{"formula": "CuAu-ordered InGaP2", "case": "substitutional Cr on the In site", "xc": "the study of a defect (r2SCAN, against HSE06's band edges)", "ΔEf of the defect at midgap under optimal growth conditions for its formation [eV]": 1.35}
{"formula": "CuAlTe2(110) (I-42d)/InGaAs2(100) (P-4m2) [zincblende (110)] heterointerface", "xc": "r2SCAN+rVV10 with HSE06 band edges", "remark": "not checked against measurements", "valence-band edge of CuAlTe2 above that of InGaAs2 [eV]": -0.15, "conduction-band edge of CuAlTe2 above that of InGaAs2 [eV]": 1.41}
{"formula": "Li2O(111) (Fm-3m)/KGa3(110) (I-4m2) heterointerface", "xc": "r2SCAN+rVV10 with HSE06 band edges", "valence-band edge of Li2O above that of KGa3 [eV]": -3.11, "conduction-band edge of Li2O above that of KGa3 [eV]": 3.04}
{"formula": "SrCaIrAuIn4", "sg": "P1", "case": "biaxial ε∥ = +2%, (001) plane", "xc": "HSE12", "computed energy gap [eV]": 0.0}